Ti3ZnO (space group Cmcm) | the RPA on formation and cohesion (on r2SCAN's orbitals) | RPA cohesive energy 4.71 eV/atom
Sc2Mg2Ni (space group I4/mmm) | the RPA on formation and cohesion (on r2SCAN's orbitals) | RPA cohesive energy 3.20 eV/atom | formation energy in the random phase approximation -0.23 eV/atom
Zr6CoBi2 (space group P-62m) | the RPA on formation and cohesion (on r2SCAN's orbitals) | RPA cohesive energy 5.43 eV/atom
Ba2SrTeO6 (space group R-3) | the RPA on formation and cohesion (on r2SCAN's orbitals) | RPA cohesive energy 4.82 eV/atom | formation energy in the random phase approximation -2.62 eV/atom
zinc-blende BeSe (space group F-43m) | the RPA on formation and cohesion (on r2SCAN's orbitals) | RPA cohesive energy 3.82 eV/atom | formation energy in the random phase approximation -1.04 eV/atom; vs observed: cohesive energy = 725 kJ/mol, or 3.76 eV per atom (heats of formation)